At the r2SCAN level, La₃YI₂O₁₂Cl₂ (P2₁2₁2, No. 18) shows a volume of 15.7 Å³/atom.
At the linear response in PBEsol level, BaPtCdIn₂ (I4mm, No. 107) shows an electron-phonon coupling λ of 0.65.
At the r2SCAN level, Zr₂Pt (Pnma, No. 62) (no spin) shows a volume of 20.9 Å³/atom.
At the PBE+D3(BJ) level, 3C-SiC (F-43m) (-2% uniaxial strain along [110]) shows a mean electron mass of 0.28 m_e. As measured, unstrained SiC (zincblende, F-43m) has an electron mass of 0.31 m_e.